DFT results

We ran r2SCAN on CuTaTe2 (P21/m) and found that its real dielectric function ε1(633 nm) is 12 and its absorptive part ε2 of the complex permittivity for 633 nm light is 8.4.
We ran r2SCAN+rVV10 shifted to the HSE06 gap on diindium pentatelluride (In2Te5) (#12) and found that its refractive index in the long-wavelength limit is 3.56, its high-frequency dielectric constant is 12.7, its real part of the complex refractive index at 589 nm is 5.11, its static electronic birefringence is 0.854, its Δn(589 nm) is 2.572 and its direct-transition absorption onset at α = 1 × 10⁴ cm⁻¹ is 1.64 eV.
We ran r2SCAN shifted to the HSE06 gap on BiMg2HfO6 (#146) and found that its refractive index in the long-wavelength limit is 2.20, its high-frequency dielectric constant is 4.86, its real part of the complex refractive index at 589 nm is 2.40, its static electronic birefringence is 0.098, its Δn(589 nm) is 0.133 and its direct-transition absorption onset at α = 1 × 10⁴ cm⁻¹ is 2.51 eV.
We ran r2SCAN+rVV10 on AuInO2 (#166) (temperature: 300) and found that its LTC in the direction of easiest heat flow at 300 K from the phonon Boltzmann equation at the r2SCAN level is 35.50 W/(m·K), its mean κ_lat at 300 K with no phonon–isotope scattering (r2SCAN phonon BTE) is 25.87 W/(m·K), its four-phonon (4ph) share of scattering among the phonons responsible for heat transport at 300 K from the Peierls–Boltzmann equation in r2SCAN is 15.2 %, its r2SCAN BTE mean free path Λ50 at 50% thermal conductivity accumulation at 300 K is 77.9 nm, its κ_lat along the a axis at 300 K from the phonon Boltzmann equation in r2SCAN is 21.01 W/(m·K) and its lattice thermal conductivity along the b axis at 300 K (BTE, r2SCAN) is 21.01 W/(m·K).
We ran r2SCAN on LaAgTa2O7 (#119) and found that its mean atoms-in-molecules (AIM) basin volume for Ag is 24.4 Å3, its mean atoms-in-molecules (AIM) basin volume for La is 17.2 Å3, its mean atoms-in-molecules (AIM) basin volume for Ta is 9.4 Å3 and its mean atoms-in-molecules (AIM) basin volume for O is 14.4 Å3.
When orthorhombic CsS(101)/tetragonal MgH2(110) is calculated with r2SCAN+rVV10, the interfacial work of separation is 0.328 J/m^2, the shortest nearest-neighbour distance across the interface is 2.56 Å and the interface dipole potential step ΔV is -2.84 eV.
When orthorhombic RuB2(001)/monoclinic ZrO2(110) is calculated with r2SCAN+rVV10 (remark: this method failed a lab check: work of separation), the interfacial work of separation is 2.05 J/m^2.
When a-Sb20Te66Se14 is calculated with r2SCAN+rVV10 (remark: a learned potential made the glass), the specific heat capacity in the harmonic approximation at 100 K is 0.176 kJ/(kg K), the specific heat capacity in the harmonic approximation at 150 K is 0.192 kJ/(kg K), the specific heat capacity in the harmonic approximation at 200 K is 0.199 kJ/(kg K), the specific heat capacity in the harmonic approximation at 250 K is 0.202 kJ/(kg K), the specific heat capacity in the harmonic approximation at 300 K is 0.204 kJ/(kg K) and the specific heat capacity in the harmonic approximation at 400 K is 0.206 kJ/(kg K).
We ran r2SCAN+rVV10 on tetragonal Sn(100)/orthorhombic MoP2(010), coincidence cell 2 and found that its interfacial work of separation is 1.04 J/m^2, its shortest nearest-neighbour distance across the interface is 2.63 Å and its contact potential across the interface is -0.902 eV.
When a hafnium interstitial (Hf_i) in Hf2ON2 (#1) is calculated with r2SCAN with HSE06 band edges (remark: further charges may be stable), the trap level Et − Ev (4+/3+) is 1.76 eV, the trap depth Ec − Et (4+/3+) is 1.41 eV, the trap level Et − Ev (3+/2+) is 2.11 eV, the trap depth Ec − Et (3+/2+) is 1.05 eV, the trap level Et − Ev (2+/+) is 2.69 eV and the trap depth Ec − Et (2+/+) is 0.47 eV.
We ran r2SCAN + spin-orbit coupling on holes in Hg5Se4S (#160) (remark: The undoped crystal's own electrons and holes change the coefficient by 10 μV/K or more up to 10¹⁹ per cm³ at 300 K, up to 10²⁰ at 600 K and up to 10²⁰ at 900 K, and the second set's often at heavier doping and lower temperature too. Those values, of which some even have their sign reversed, hang on the overlap, and on giving electrons and holes the same relaxation time. r2SCAN can close a real gap) and found that its Seebeck coefficient S at T = 300 K and doping concentration 1e+18 cm⁻³ is -56 μV K⁻¹, its Seebeck coefficient S at T = 300 K and doping concentration 1e+19 cm⁻³ is 54 μV K⁻¹, its Seebeck coefficient S at T = 300 K and doping concentration 1e+20 cm⁻³ is 104 μV K⁻¹ and its Seebeck coefficient S at T = 300 K and doping concentration 1e+21 cm⁻³ is 50 μV K⁻¹.
When PbBi2S4 (galenabismuthite, Pnma) is measured, the density is 7.04 g/cm³ (298 K, specific gravity). We ran r2SCAN on PbBi2S4 (#166) (nonmagnetic calculation) and found that its density is 6.61 g cm⁻³ and its cohesive energy per atom is 3.20 eV per atom.
We ran r2SCAN on YCu4In (#186) and found that its net spin moment is 0.00 μ_B/atom.
We ran r2SCAN+rVV10 on CsZnSnCl5 (#15) and found that its volume is 31.9 Å3/atom.
When Ba3Y2MoO9 (#15) is calculated with r2SCAN shifted to the HSE06 gap, the refractive index in the long-wavelength limit is 2.11, the high-frequency dielectric constant is 4.45, the real part of the complex refractive index at 589 nm is 2.18, the static electronic birefringence is 0.012, the Δn(589 nm) is 0.010 and the Abbe number is 19.
We ran r2SCAN+rVV10 on Ba9Sb3N2 (P-3m1) and found that its number of electrons per f.u. not assigned to any atom is 0.26.
When a cadmium vacancy (V_Cd) in MgCdSi2As4 (#82) is calculated with r2SCAN with HSE06 band edges, the trap level Et − Ev (2+/0) is 0.06 eV, the trap depth Ec − Et (2+/0) is 1.82 eV, the trap level Et − Ev (0/-) is 0.12 eV, the trap depth Ec − Et (0/-) is 1.77 eV, the trap level Et − Ev (-/2-) is 0.45 eV and the trap depth Ec − Et (-/2-) is 1.44 eV.
We ran r2SCAN+rVV10 on FrAmTe4 (#125) and found that its density of states at the Fermi level is 0.49 per eV per atom.
When Mg2AgZnGa (#11) is calculated with r2SCAN, the interband part of Im ε(ω) at a photon energy of 0.5 eV is 71, the interband part of Im ε(ω) at a photon energy of 0.75 eV is 74, the interband part of Im ε(ω) at a photon energy of 1 eV is 60, the interband part of Im ε(ω) at a photon energy of 1.25 eV is 45, the interband part of Im ε(ω) at a photon energy of 1.5 eV is 38 and the interband part of Im ε(ω) at a photon energy of 2 eV is 27.
We ran rVV10+SOC on ReMo2Te6 (#12) and found that its mean density of states in a window of roughly ±0.2 eV centred on EF is 0.586 states/eV per atom.
When Be13Si3B6C2 (#1) is calculated with diffusion Monte Carlo on cohesion (with LDA's fixed nodes, against r2SCAN), the ΔE_coh (DMC − DFT) is -0.35 eV per atom.
We ran r2SCAN on YCu6In6(103) (#71) and found that its surface energy per unit area is 1.06 J/m^2.
We ran OFR2 on HfMnRuRh (#216) and found that its mean density of states in a window of roughly ±0.2 eV centred on EF is 0.680 states/eV per atom, its ⟨vF⟩ is 2.559 10⁵ m/s, its spin polarization ratio near the Fermi energy is 71.64 % and its largest atomic spin magnetic moment is 3.691 μB.
We ran r2SCAN with HSE06 band edges on F on S's site in Ag2GeS3 (Cmc21) (site 8b at 0.16 0.2 0.39, in the growth that favours it most) and found that its formation energy at the VBM for charge state +1 is -0.12 eV and its formation energy at the VBM for charge state -1 is 2.39 eV.
We ran r2SCAN on Y2FeAl8 (#123) and found that its mean-field transition temperature TMF is 723 K, its Curie–Weiss θ is -395 K and its magnon bandwidth is 355 meV.
We ran r2SCAN on GdRuC2 (#63) and found that its heat of formation is -0.27 eV per atom.
When Ba2(C3O3N3)(OCN) (#2) is calculated with r2SCAN shifted to the HSE06 gap, the RI at 589 nm (19° from the c axis) is 1.61, the 589 nm refractive index along an indicatrix axis inclined at 52° to a is 1.85 and the principal refractive index at 589 nm (31° from b) is 1.98.
When K3CeNp2Se6 (#12) is calculated with r2SCAN+rVV10, the ΔE_hull is 0.0 meV/atom, the cohesive energy per atom is 4.65 eV per atom and the density is 5.45 g cm⁻³.
When a phosphorus vacancy (V_P) in LiTlHPO3 (#5) is calculated with HSE06, the trap level Et − Ev (+/0) is 0.86 eV, the trap depth Ec − Et (+/0) is 4.28 eV, the trap level Et − Ev (0/-) is 2.35 eV, the trap depth Ec − Et (0/-) is 2.79 eV, the trap level Et − Ev (-/2-) is 3.18 eV and the trap depth Ec − Et (-/2-) is 1.96 eV.
When Y3ZnGa12 (#123) is calculated with r2SCAN, the heat of formation is -0.36 eV per atom.
When cubic double perovskite strontium aluminum tantalate is calculated with r2SCAN, the per-axis rms displacement of Sr atoms from equilibrium at 0 K is 0.039 Å, the per-axis rms displacement of Al atoms from equilibrium at 0 K is 0.042 Å, the per-axis rms displacement of Ta atoms from equilibrium at 0 K is 0.025 Å and the per-axis rms displacement of O atoms from equilibrium at 0 K is 0.056 Å.
We ran r2SCAN+rVV10 on a-(SnO2)0.503(ZnO)0.428(In2O3)0.07 (remark: a learned potential made the glass) and found that its density is 6.28 g cm⁻³.